Calculated properties

crystal  space group  system  theory  remark  result
Tl3OAt  P6_3/mmc  -  HSE06 hybrid DFT  -  calculated E_g (direct) 1.59 eV; calculated electronic band gap E_g with SOC included 1.27 eV; calculated minimum direct band gap with spin-orbit coupling 1.27 eV
La2MgRh4P3  P-4m2  -  r2SCAN meta-GGA  -  average Bader volume per La atom 19.8 Å^3; average Bader volume per Mg atom 5.6 Å^3; average Bader volume per Rh atom 19.1 Å^3; average Bader volume per P atom 17.4 Å^3
interface between Pt(111) and ZnAl2O4(001)  -  -  r2SCAN+rVV10  -  metal–substrate distance 1.75 angstrom
Tl2TiCl6  Fm-3m  -  r2SCAN+rVV10  -  specific heat c_v at 298 K 0.316 J/(g K)
Cu2GeO3  Imm2  -  HSE06+SOC  -  intrinsic Seebeck coefficient along the a axis at 900 K -631 μV K⁻¹; Seebeck coefficient along b at zero doping and T = 900 K -698 μV K⁻¹; intrinsic Seebeck coefficient along the c axis at 900 K -602 μV K⁻¹
monoclinic HfO2  P21/c  N on O's site next to Sr on Hf's site  PBE0  N_O–Sr_Hf(0) has rearranged away from the named sites; the host may rearrange around N_O–Sr_Hf(0)  (2+/0) level relative to the valence band maximum 2.29 eV; (0/−) level relative to the valence band maximum 2.62 eV
RbNbI5Cl  P1  -  M05-2X  -  calculated smallest direct gap 3.824 eV
monolayer PtS2 on Pb(111)  -  -  r2SCAN+rVV10  -  unrelaxed work of separation W_sep 0.560 J/m2; interlayer spacing at the contact 2.82 angstrom; contact work function 3.93 eV; ΔE_vac on adding the sheet 1.12 eV
C10H15N3O8  P1  -  r2SCAN+rVV10  -  effective mass of holes at an angle of 7° to [1−10] 3.4 mₑ; effective mass of holes at an angle of 24° to [11−1] 20 mₑ
PtZn2Ga  C2/m  -  r2SCAN meta-GGA  -  electric field gradient (EFG) V_zz at gallium nuclei 8.05 ×10²¹ V/m²; asymmetry parameter of the electric field gradient at Ga 0.42; size of the Ga NMR quadrupolar coupling C_Q 33.3 MHz; highest-frequency Ga NQR line 17.1 MHz
alpha-Bi2O2(SeO3)  Aem2  S_O, 8d: 0.42, 0.15, 0.17  r2SCAN+rVV10 with HSE06 band edges  -  (0/2−) level relative to the valence band maximum 2.74 eV; (0/2−) level's depth below the conduction band minimum 1.32 eV
Pd2AgAl  P4/mmm  -  PET-OMAD-S (machine-learned potential)  without LO-TO splitting  ω_max(Γ) 322 1/cm
Li2BaAs2  I4/mmm  -  r2SCAN meta-GGA  -  electron density-of-states effective mass 0.78 mₑ; 300 K effective density of conduction-band states N_C 1.7e+19 cm^-3; energy separation to the next conduction band 3.95 eV; m_h* 0.47 mₑ; density of states effective mass of holes 1.6 mₑ; effective density of states for holes at T = 300 K 5e+19 cm^-3
AgSbO3/La0.5Y0.5Al0.5Sc0.5O3 on La0.5Y0.5Al0.5Sc0.5O3(001)  -  -  a dielectric-dependent hybrid+SOC  this method failed a lab check: barrier for electrons  conduction band offset (second layer relative to the first layer) 4.863 eV
HoAl  Pbcm  -  r2SCAN meta-GGA  -  Fermi-level DOS projected onto Ho 5d orbitals (per eV per Ho atom) 0.80; Fermi-level DOS projected onto Al 3p orbitals (per eV per Al atom) 0.23
Cs2RbCdF6  Fm-3m  -  r2SCAN meta-GGA  -  average Bader volume per Cs atom 37.4 Å^3; average Bader volume per Rb atom 22.9 Å^3; average Bader volume per Cd atom 12.6 Å^3; average Bader volume per F atom 17.1 Å^3
Pb2FeTaO6  P4/mmm  -  r2SCAN meta-GGA  not the ground state; doubtful: the k-mesh, or the interpolation on it, may be too coarse  net magnetic moment μ 0.49 μB/atom
γ-MoC  P-6m2  -  PBEsol+DMFT at 600 K with a fixed double counting  -  DMFT magnetic-ion character of the band-edge states (lesser of the two edge values, 0 if there is no gap or a broad band defines it) 0.00 %
Ta5Mo4Fe  P4/mmm  -  r2SCAN meta-GGA  -  N(E_F) 0.54 per eV per atom
RbPBr6  C2/m  (001)-plane biaxial strain: +3%, cell clamped out of plane  HSE06 hybrid DFT  -  calculated electronic band gap 1.61 eV
NdNbO4  C2/c  -  r2SCAN meta-GGA  -  electric field gradient (EFG) V_zz at niobium nuclei -10.4 ×10²¹ V/m²; asymmetry parameter of the electric field gradient at Nb 0.35; size of the Nb NMR quadrupolar coupling C_Q 80.4 MHz; highest-frequency Nb NQR line 13.3 MHz
K2NbBrCl6  P1  -  r2SCAN+rVV10  -  effective mass of electrons at an angle of 2° to [1−10] 2.6 mₑ; effective mass of electrons at an angle of 10° to [111] 7.9 mₑ; effective mass of electrons at an angle of 15° to [01−1] 14 mₑ
CdHg2In3Sb3S3  Cm  -  MACE-MPA-0 (machine-learned potential)  -  lowest Γ-point phonon frequency excluding acoustic modes (imaginary reported as negative) 13.22 1/cm
Ga0.9375In0.0625N/In0.1875Al0.125Ga0.6875N heterostructure, pseudomorphic on GaN(0001)  -  -  HSE06+SOC  -  conduction band offset (second layer relative to the first layer) -0.172 eV; calculated band gap E_g of the first layer 2.962 eV; calculated band gap E_g of the second layer 2.760 eV